Simulation summary

rhombohedral BaMo$_{6}$S$_{8}$ (R$\bar{3}$, No. 148); DFT-r2SCAN; calculated density: 5.34 g cm⁻³; energy relative to the most stable decomposition products: -23 meV/atom; energy of cohesion: 5.03 eV/atom; density of states at the Fermi energy: 0.22 per eV per atom
trigonal EuGaGeH (P3m1, No. 156); DFT-r2SCAN; calculated density: 6.81 g cm⁻³; energy relative to the most stable decomposition products: -36 meV/atom; energy of cohesion: 3.42 eV/atom; density of states at the Fermi energy: 0.05 per eV per atom
orthorhombic Na$_{3}$O(NO$_{2}$) (Amm2, No. 38); DFT-PBE; calculated density: 2.12 g cm⁻³; energy relative to the most stable decomposition products: 52 meV/atom; energy of cohesion: 3.53 eV/atom; vs observed: Na3O(NO2) (anti-perovskite type, Pm-3m): density 2.2 g/cm³ (measured density)
Tl2MnO4 (Fd-3m); r2SCAN+U; calculated density: 8.67 g cm⁻³; density of states at the Fermi energy: 0.01 per eV per atom
Ti4C3 (C2/m); DFT-r2SCAN; calculated density: 4.65 g cm⁻³; energy relative to the most stable decomposition products: 11 meV/atom; energy of cohesion: 6.88 eV/atom; density of states at the Fermi energy: 0.37 per eV per atom
cubic YbPdCu$_{4}$ (F$\bar{4}$3m, No. 216); DFT-r2SCAN; calculated density: 10.38 g cm⁻³; energy relative to the most stable decomposition products: -10 meV/atom; energy of cohesion: 3.91 eV/atom; density of states at the Fermi energy: 0.46 per eV per atom
GdMnAu2 (Fm-3m); DFT-r2SCAN; calculated density: 12.27 g cm⁻³; energy of cohesion: 4.10 eV/atom; density of states at the Fermi energy: 0.55 per eV per atom
tetragonal Cs$_{4}$Ag$_{3}$Au (P4/mmm, No. 123); DFT-r2SCAN; calculated density: 5.16 g cm⁻³; energy relative to the most stable decomposition products: 80 meV/atom; energy of cohesion: 1.86 eV/atom; density of states at the Fermi energy: 0.02 per eV per atom
tetragonal LaNi$_{2}$Sb$_{2}$ (P4/nmm, No. 129); DFT-r2SCAN; calculated density: 8.20 g cm⁻³; energy relative to the most stable decomposition products: -26 meV/atom; energy of cohesion: 4.41 eV/atom; density of states at the Fermi energy: 0.43 per eV per atom
AgAuZn2 (Fm-3m); DFT-r2SCAN; calculated density: 11.66 g cm⁻³; energy relative to the most stable decomposition products: -11 meV/atom; energy of cohesion: 2.47 eV/atom; density of states at the Fermi energy: 0.23 per eV per atom
BaBi2O6 (P-31m); DFT-r2SCAN; calculated density: 6.88 g cm⁻³; energy relative to the most stable decomposition products: -10 meV/atom; energy of cohesion: 4.12 eV/atom
monoclinic Li$_{5}$GaS$_{4}$ (P2$_{1}$/m, No. 11); DFT-r2SCAN; calculated density: 2.30 g cm⁻³; energy relative to the most stable decomposition products: 15 meV/atom; energy of cohesion: 3.62 eV/atom
hexagonal Ca$_{2}$Pt$_{9}$B$_{6}$ (P6/mmm, No. 191); DFT-r2SCAN; calculated density: 12.38 g cm⁻³
orthorhombic SrScO$_{3}$ (Pnma, No. 62); DFT-PBE; calculated density: 4.31 g cm⁻³; energy relative to the most stable decomposition products: 116 meV/atom; energy of cohesion: 5.80 eV/atom; density of states at the Fermi energy: 0.79 per eV per atom
AlGePo (R-3m); rev-vdW-DF2; calculated density: 5.66 g cm⁻³; energy relative to the most stable decomposition products: -11 meV/atom; density of states at the Fermi energy: 0.01 per eV per atom
rhombohedral LiCuO$_{2}$ (R$\bar{3}$m, No. 166); r2SCAN+rVV10; calculated density: 5.03 g cm⁻³; energy of cohesion: 4.17 eV/atom
rhombohedral lithium niobate (LiNbO$_{3}$) (R$\bar{3}$c, No. 167); DFT-PBE; calculated density: 4.10 g cm⁻³; energy relative to the most stable decomposition products: 50 meV/atom; energy of cohesion: 6.12 eV/atom; vs observed: LiNbO3 (ilmenite, R3c): density 4.628 g/cm³ (single crystal)
rhombohedral cadmium phosphate (Cd$_{3}$(PO$_{4}$)$_{2}$) (R$\bar{3}$m, No. 166); DFT-r2SCAN; calculated density: 6.07 g cm⁻³; energy of cohesion: 4.48 eV/atom; vs observed: Cd3(PO4)2 (P21/c): density 5.17 g/cm³
orthorhombic terbium(III) sulfide (Tb$_{2}$S$_{3}$) (Cmcm, No. 63); DFT-r2SCAN; calculated density: 5.95 g cm⁻³; vs observed: Tb2S3 (type A, Pnma): density 6.35 g/cm³ (calculated (X-ray) density)
rhombohedral Zr$_{3}$B$_{4}$C (R$\bar{3}$m, No. 166); DFT-r2SCAN; calculated density: 6.21 g cm⁻³; energy relative to the most stable decomposition products: 30 meV/atom; energy of cohesion: 7.20 eV/atom; density of states at the Fermi energy: 0.14 per eV per atom
hexagonal Ti$_{5}$Pt$_{3}$C (P6$_{3}$/mcm, No. 193); DFT-r2SCAN; calculated density: 10.55 g cm⁻³; energy relative to the most stable decomposition products: 38 meV/atom; energy of cohesion: 6.27 eV/atom; density of states at the Fermi energy: 0.69 per eV per atom
rhombohedral TiRuF$_{6}$ (R$\bar{3}$, No. 148); DFT-r2SCAN; calculated density: 4.17 g cm⁻³; energy relative to the most stable decomposition products: 66 meV/atom; energy of cohesion: 4.85 eV/atom
orthorhombic K$_{2}$Be$_{2}$TeS$_{4}$ (Cmcm, No. 63); r2SCAN+rVV10; calculated density: 2.79 g cm⁻³; energy relative to the most stable decomposition products: 76 meV/atom; energy of cohesion: 3.74 eV/atom
orthorhombic bismuth oxyselenide (Bi$_{2}$O$_{2}$Se) (Pnma, No. 62); r2SCAN+D4; calculated density: 8.80 g cm⁻³; energy relative to the most stable decomposition products: 91 meV/atom